Calculated properties

Crystal & Symmetry & Method & Remark & Result \\
\hline
CrIr₂Ni₉ & No. 123 & OFR2 & another spin order may be lower & net moment per formula unit 2.49 μB \\
BiOAt & P4/nmm & r²SCAN+rVV10 & - & total spin moment 0.00 μB per formula unit \\
CrI₆LiRb₂ & No. 164 & DFT (LDA) & other calculations of this phase find no net moment & magnetic moment per formula unit 3.0 μB \\
TcAu2Tl5 & I4/mcm & DFT (r2SCAN) & - & magnetic moment 2.1 μB per formula unit \\
CaCr₄MnSe₈ & No. 216 & DFT (LDA) & another spin order may be lower & total moment μ_tot 17.00 μB per formula unit \\
BrO₅ScZr₂ & No. 11 & r²SCAN+D4 & - & total magnetic moment 0.00 μB/formula unit \\
IrO₆W & No. 14 & DFT (r2SCAN) & - & total magnetic moment 0.00 μB per formula unit \\
FeLiS₂ & No. 141 & DFT (PBEsol) & another spin order may be lower & M_tot per f.u. 2.51 μ_B \\
BaIrO₆Pd & No. 149 & MS1 & other calculations of this phase find no net moment & magnetic moment 3.00 μB/formula unit \\
BaMn₂Zn₃ & No. 63 & DFT (PBE) & another spin order may be lower & net moment per formula unit 6.68 μB \\
FeMnPt₆ & No. 123 & WC & - & magnetic moment per formula unit 8.77 μB \\
B₃TiV & No. 51 & DFT (r2SCAN) & - & magnetic moment 0.00 μB per formula unit \\